DFT results

formula, symmetry, case, theory, remark, result
tetragonal Fe₃Co, P4/mmm, (100) face, r2SCAN meta-GGA, -, r2SCAN molecular adsorption energy of N₂ -0.98 eV
hexagonal ZnS(10-10) [4H polytype] covered by tetragonal CsN₃(100), -, -, r²SCAN+rVV10, -, interfacial work of separation 0.619 J/m^2; closest atomic contact across the interface 2.02 Å; interfacial dipole energy -2.04 eV
orthorhombic BaLa₂Te₄, Cmcm, -, r²SCAN+rVV10 shifted to the HSE06 gap, -, computed absorption onset relative to the band gap 0.58 eV; lowest photon energy with direct absorption coefficient α_dir ≥ 10 μm⁻¹ 2.58 eV; 589 nm absorption coefficient due to k-conserving transitions 1.8 per μm; η_max of an ideal 0.5 μm thick solar cell (direct transitions only) 17.0 %
tetragonal Ag₃CuIn₄Te₈, P-4, -, r²SCAN+rVV10 shifted to the HSE06 gap, -, RI (long-wavelength limit) 3.07; clamped-ion dielectric permittivity ε(∞) 9.44; optical constant n at 589 nm 3.77; double refraction at long wavelengths 0.018; birefringence at a wavelength of 589 nm 0.066; lowest photon energy with direct absorption coefficient α_dir ≥ 1 μm⁻¹ 1.03 eV
rhombohedral ordered Ga₀.₄Al₀.₂In₀.₄N, R3m, -, DFT (PBEsol), -, bulk modulus B0 163 GPa
monoclinic HfSnGe₂O₈, Cm, -, DFT (PBEsol), -, lowest Γ-point phonon frequency excluding acoustic modes (imaginary reported as negative) 87.17 1/cm; mean electronic dielectric constant ε∞ 4.187; n∞ (orientational average) 2.046
tetragonal KZn₂Po₂, I4/mmm, -, r2SCAN meta-GGA, -, E_f -0.32 eV atom⁻¹
KTaO₃/LaSc₀.₅Ga₀.₅O₃ heterojunction on SrHf₀.₅Ti₀.₅O₃(001), -, -, a dielectric-dependent hybrid+SOC, this method failed a lab check: barrier for electrons, conduction band step from KTaO3 to LaSc0.5Ga0.5O3 2.825 eV
monoclinic CsV₂O₅, P2₁/c, -, r²SCAN+U, -, zz component of the Cs electric-field-gradient tensor in its principal axis system -5.32 ×10²¹ V/m²; asymmetry parameter η of the Cs EFG tensor 0.61; magnitude of CQ(Cs) 0.441 MHz; highest Cs NQR frequency 0.091 MHz
rhombohedral Rh₄ZnGa₃, R-3m, -, r2SCAN meta-GGA, -, average volume of rhodium atoms by Bader partitioning 16.2 Å^3; average volume of zinc atoms by Bader partitioning 10.3 Å^3; average volume of gallium atoms by Bader partitioning 10.7 Å^3
monoclinic NaZr₂F₈, C2/m, -, r2SCAN meta-GGA, -, E_f -3.75 eV atom⁻¹
orthorhombic Ba₂ZnSnS₅, Cmc2₁, at 600 K, r²SCAN+rVV10, -, frequency at 50% cumulative lattice thermal conductivity 33 1/cm; frequency at 90% cumulative lattice thermal conductivity 94 1/cm
monoclinic Sr₂Cr₂O₇, C2/m, -, r²SCAN+U, -, zz component of the Sr electric-field-gradient tensor in its principal axis system 6.19 ×10²¹ V/m²; asymmetry parameter η of the Sr EFG tensor 0.59; magnitude of CQ(Sr) 45.6 MHz; highest Sr NQR frequency 7.39 MHz; zz component of the Cr electric-field-gradient tensor in its principal axis system 3.80 ×10²¹ V/m²; asymmetry parameter η of the Cr EFG tensor 0.92
cubic NiAuCuIn, F-43m, -, HSE06 hybrid DFT, -, electronic density of states near the Fermi level (within about 0.4 eV) 0.298 states/eV per atom
MgPd2PtO6, Cmmm, at 600 K, r2SCAN meta-GGA, -, a-axis lattice thermal conductivity 12 W/m-K; κL along b 9.2 W/m-K; κL along c 12 W/m-K
BaPtTe, P-6m2, -, r²SCAN+rVV10, "metallic, and in good metals electrons carry most of the heat", B/G 2.20; longitudinal speed of sound 3.47 km s⁻¹; transverse wave speed cT 1.84 km s⁻¹; mean acoustic wave velocity 2.06 km s⁻¹; Debye temperature 200 K; minimum lattice contribution to the thermal conductivity 0.42 W/m-K
tetragonal NbV₂Fe₃, P4/mmm, -, r2SCAN meta-GGA, -, interband contribution to ε2 at 0.5 eV 102; interband contribution to ε2 at 0.75 eV 57; interband contribution to ε2 at 1 eV 41; interband contribution to ε2 at 1.25 eV 31; interband contribution to ε2 at 1.5 eV 28; interband contribution to ε2 at 2 eV 19
YAgTeS, R-3m, -, r²SCAN+rVV10, -, bulk modulus B0 66 GPa
tetragonal Ba₂AgAu₃Bi₄, P-4m2, -, r²SCAN+rVV10, -, small-sphere absorption in water over the 400–700 nm range 15 μm²/μm³; small-sphere absorption in water over the 700–1350 nm range 6.5 μm²/μm³
tetragonal Ba₂Ag₃GaSn₄, P-4m2, "Cd replacing Ag (4-fold site), 1 in 12", DFT (PBEsol), -, ΔE_sub -0.14 eV
rhombohedral Co₃AgPd₂Sb₆, R-3, -, DFT (PBEsol), -, electronic density of states near the Fermi level (within about 0.4 eV) 0.621 states/eV per atom; maximum zone-centre vibrational frequency of the computational cell 241.9 1/cm; excess enthalpy over a mechanical mixture of P-3m1 CoPdSb₂ and P-3m1 CoAgSb₂ 6.207 meV atom⁻¹
rhombohedral Sr₃Cr(BO₃)₃, R-3, -, r²SCAN+U, without LO-TO splitting, highest-frequency Γ mode without LO–TO splitting 1312 1/cm
cubic TiS₂, -, -0.75% biaxial strain in the (110) plane, GFN1-xTB (tight binding), -, lowest Γ-point phonon frequency excluding acoustic modes (imaginary reported as negative) 17.53 1/cm
orthorhombic Ca₂Pd₃Ga₄, Fmmm, -, r2SCAN meta-GGA, -, Ca 3d contribution to N(EF) in states per eV per Ca atom 0.27; Pd 4d contribution to N(EF) in states per eV per Pd atom 0.20; Ga 4s contribution to N(EF) in states per eV per Ga atom 0.074; Ga 4p contribution to N(EF) in states per eV per Ga atom 0.46
HgZn7Te8, P3m1, -, DFT (PBEsol), -, E_f -0.36 eV atom⁻¹
rhombohedral ordered CdBeS₁.₅Se₀.₅, R3m, -1% uniaxial strain along [1-100], r2SCAN meta-GGA, -, lowest Γ-point phonon frequency excluding acoustic modes (imaginary reported as negative) 31.42 1/cm; mean electronic dielectric constant ε∞ 5.467; n∞ (orientational average) 2.338
TaMnNi2, P4/mmm, -, r2SCAN meta-GGA, -, cell volume per atom 12.5 A^3/atom
Ni3Pd2Cu, C2/m, -, r2SCAN meta-GGA, -, ρλ figure of merit along the worst transport axis 11.4 ×10⁻¹⁶ Ω m²; degree of transport spin polarisation 48 %
hexagonal Y₃In, P6₃/mmc, -, r2SCAN meta-GGA, -, modulus of elasticity in shear 30.1 GPa; modulus of elasticity in tension 75.3 GPa; negative ratio of transverse to axial strain 0.25; theoretical density 5.43 g cm⁻³; modulus of hydrostatic compression 50.6 GPa; universal anisotropy factor AU 0.06
diamond-cubic Ge, Fd-3m, B on Ge's site next to B on Ge's site, HSE06 hybrid DFT, -, association energy (positive means attraction) for B_Ge⁻¹ + B_Ge⁻¹ ⇌ (B_Ge-B_Ge)⁻² -0.73 eV
trigonal Sr₃AlTi₂O₉, P-3m1, -, r2SCAN meta-GGA, -, cell volume per atom 11.6 A^3/atom
trigonal Li₂CeCl₆, P-31c, -, r²SCAN+rVV10, -, hull distance 19 meV atom⁻¹; atomization energy per atom 3.92 eV atom⁻¹; theoretical density 2.83 g cm⁻³